Simulation summary

| crystal | symmetry | system | theory | remark | result |
|---|---|---|---|---|---|
| FeIrTi2 | P4/mmm, No. 123 | - | LDA | - | density of states within about 0.2 eV of the Fermi level 0.835 states/eV per atom; mean Fermi velocity 3.059 10⁵ m/s; spin polarisation near the Fermi level 32.54 %; largest spin moment on one atom 0.715 μB |
| Pt3Ta | Fm-3m, No. 225 | in the TaCu3 lattice | PBEsol+SOC | - | density of states within about 0.2 eV of the Fermi level 0.597 states/eV per atom; mean Fermi velocity 4.565 10⁵ m/s |
| LaSi2Y | Pmc21, No. 26 | in the CaLaSi2 lattice | r2SCAN | - | density of states within about 0.2 eV of the Fermi level 0.625 states/eV per atom |
| CaHfPt2Ti | I-4m2, No. 119 | - | SCAN+rVV10 | - | density of states within about 0.2 eV of the Fermi level 0.522 states/eV per atom |
| AgCu | P4/nmm, No. 129 | in the RhCu lattice | PBEsol | - | density of states within about 0.2 eV of the Fermi level 0.255 states/eV per atom |
| Fe4IrRhSi2 | P-4m2, No. 115 | - | vdW-DF2 | - | density of states within about 0.2 eV of the Fermi level 0.434 states/eV per atom; spin polarisation near the Fermi level 3.17 %; largest spin moment on one atom 2.746 μB |
| CPb2Sn | Ama2, No. 40 | +1.5% biaxial (001) strain at constant perpendicular cell length | r2SCAN | - | density of states within about 0.2 eV of the Fermi level 0.301 states/eV per atom; energy relative to the unstrained cell 3.239 meV/atom; mean in-plane stress, positive in tension 1.376 GPa |
| CuNb2S5O | P1 | +3% uniaxial strain along [010] | r2SCAN+rVV10 | - | density of states within about 0.2 eV of the Fermi level 0.283 states/eV per atom; energy relative to the unstrained cell 2.961 meV/atom; uniaxial stress, positive in tension 1.490 GPa |
| HfTe | P-6m2 | - | rev-vdW-DF2 | - | density of states within about 0.2 eV of the Fermi level 0.130 states/eV per atom |
| AlAs3Ga4N2 | R3m, No. 160 | - | r2SCAN+D4 | - | density of states within about 0.2 eV of the Fermi level 0.063 states/eV per atom |
| C49 titanium disilicide | Cmcm, No. 63 | -2% equibiaxial strain in (100) | AM05 | - | density of states within about 0.2 eV of the Fermi level 0.259 states/eV per atom; energy relative to the unstrained cell 9.837 meV/atom; mean in-plane stress, positive in tension -5.801 GPa |
| B3Ru2 | P63/mmc, No. 194 | +2% equibiaxial strain in (11-20) | r2SCAN | - | density of states within about 0.2 eV of the Fermi level 0.207 states/eV per atom; energy relative to the unstrained cell 15.81 meV/atom; mean in-plane stress, positive in tension 13.34 GPa |
| GeLaNPd(100) | P4/nmm, No. 129 | thickness t = 5.9 Å | EV93 | - | density of states within about 0.2 eV of the Fermi level 0.470 states/eV per atom |
| In2NiPd3 | P-3m1, No. 164 | in the NiCu3In2 lattice | r2SCAN | - | density of states within about 0.2 eV of the Fermi level 0.346 states/eV per atom |
| HfMoNb2O6 | R3, No. 146 | in the HfV2MoO6 lattice | MS-PBEl | - | density of states within about 0.2 eV of the Fermi level 0.515 states/eV per atom |
| AuIn2Pd | P4/mmm, No. 123 | at 5 GPa | r2SCAN+rVV10 | - | density of states within about 0.2 eV of the Fermi level 0.246 states/eV per atom; mean Fermi velocity 11.30 10⁵ m/s |
| AgCu4Ir | P3m1, No. 156 | uniaxial [11-20] strain of +3% | BEEF-vdW | doubtful: the average over energy may be far from the value at the Fermi level itself, and can even change the other way | density of states within about 0.2 eV of the Fermi level 0.568 states/eV per atom |
| CInVZr | P-3m1, No. 164 | - | r2SCAN | - | density of states within about 0.2 eV of the Fermi level 0.545 states/eV per atom |
| V3TiC2Ge2 | P3m1 | - | vdW-DF2 | doubtful | density of states within about 0.2 eV of the Fermi level 0.706 states/eV per atom |
| B2ErFe2(100) | I4/mmm, No. 139 | thickness t = 3.6 Å | TM | - | density of states within about 0.2 eV of the Fermi level 1.675 states/eV per atom; spin polarisation near the Fermi level -71.82 %; largest spin moment on one atom 2.616 μB |
| Fe2MnNi3(010) | Amm2, No. 38 | thickness t = 3.4 Å | r2SCAN | - | density of states within about 0.2 eV of the Fermi level 0.604 states/eV per atom; spin polarisation near the Fermi level -51.63 %; largest spin moment on one atom 4.063 μB |
| Ge2Ru3Ta | P4/mmm, No. 123 | uniaxial [001] strain of +0.8% | PBEsol | - | density of states within about 0.2 eV of the Fermi level 0.593 states/eV per atom; uniaxial stress, positive in tension 1.833 GPa |
| CuMgZr | P4/nmm, No. 129 | - | PBEsol | - | density of states within about 0.2 eV of the Fermi level 0.458 states/eV per atom; shear modulus (Hill average) 42.28 GPa; Young's modulus (Hill average) 106.1 GPa; elastic constant C11 116.0 GPa; elastic constant C12 52.10 GPa; elastic constant C13 52.27 GPa |
| Pd2VZn | P4/mmm, No. 123 | - | vdW-DF-C09 | - | density of states within about 0.2 eV of the Fermi level 0.624 states/eV per atom; mean Fermi velocity 4.171 10⁵ m/s |
| zirconium monosilicide | Fm-3m, No. 225 | - | LAK | - | density of states within about 0.2 eV of the Fermi level 0.213 states/eV per atom; mean Fermi velocity 4.776 10⁵ m/s |
| L12 TiPd3 | Pm-3m | -0.75% biaxial strain in the (111) plane | HISS | doubtful: the average over energy may be far from the value at the Fermi level itself, and can even change the other way | density of states within about 0.2 eV of the Fermi level 0.287 states/eV per atom |
| Fe4RuZr5(110) | P4/mmm, No. 123 | thickness t = 4.5 Å | HSE06 | - | density of states within about 0.2 eV of the Fermi level 0.667 states/eV per atom; spin polarisation near the Fermi level -42.33 %; largest spin moment on one atom 2.738 μB |
| AgNi4Zr | F-43m, No. 216 | - | LDA | - | density of states within about 0.2 eV of the Fermi level 0.690 states/eV per atom |
| CoCuPd8 | Cmmm, No. 65 | - | vdW-DF | - | density of states within about 0.2 eV of the Fermi level 1.559 states/eV per atom; spin polarisation near the Fermi level -41.15 %; largest spin moment on one atom 2.068 μB |
| Al2AsBi3Ga2 | P3m1, No. 156 | in the Ga2Al2AsSb3 lattice | HSE06 | - | density of states within about 0.2 eV of the Fermi level 0.034 states/eV per atom |
| Ba3OSc | Pm-3m, No. 221 | - | HSE06 | - | density of states within about 0.2 eV of the Fermi level 0.974 states/eV per atom |
| Au7Fe | Fm-3m, No. 225 | - | r2SCAN | - | density of states within about 0.2 eV of the Fermi level 0.854 states/eV per atom; spin polarisation near the Fermi level -65.12 %; largest spin moment on one atom 3.274 μB |